{"compound": "LiLa2FeO6", "space_group": "C2/m", "method": "r2SCAN+U", "formation energy [eV/atom]": -2.76}